[r2SCAN] PdAgZn2 (P4/mmm): C11 = 135 GPa, C12 = 126 GPa, C13 = 123 GPa, C33 = 130 GPa, C44 = 68.6 GPa, C66 = 69.5 GPa
[r2SCAN] GdCu2O4 (gadolinium copper oxide) (C2/c, no. 15): C46 = -6.3 GPa
[r2SCAN+rVV10] C14H6Dy2K2O18 (P-1, no. 2): C24 = 1.1 GPa, C25 = 1.0 GPa, C26 = 2.3 GPa, C34 = 5.0 GPa, C35 = 14.9 GPa, C36 = 0.0 GPa
[r2SCAN] intermetallic La3Zn2Ga (P4/mmm, no. 123): C11 = 71.0 GPa, C12 = 37.7 GPa, C13 = 39.5 GPa, C33 = 73.6 GPa, C44 = 32.7 GPa, C66 = 36.3 GPa
[r2SCAN+rVV10] Nb3VTe6 (niobium vanadium telluride) (P6322, no. 182): C11 = 136 GPa, C12 = 37.7 GPa, C13 = 39.6 GPa, C33 = 97.1 GPa, C44 = 58.8 GPa
[r2SCAN] Zr2NbMoC4 (zirconium niobium molybdenum carbide) (R3m, no. 160): C11 = 511 GPa, C12 = 141 GPa, C13 = 171 GPa, C33 = 502 GPa, C44 = 212 GPa, C14 = -26.8 GPa
[r2SCAN] Ca2Zn6In (P-3m1): C11 = 81.3 GPa, C12 = 41.6 GPa, C13 = 47.8 GPa, C33 = 91.2 GPa, C44 = 27.9 GPa, C14 = 21.6 GPa
[r2SCAN+U] Mn5W(PO4)6 (P1, no. 1): C11 = 137 GPa, C12 = 84.2 GPa, C13 = 63.9 GPa, C22 = 170 GPa, C23 = 75.7 GPa, C33 = 154 GPa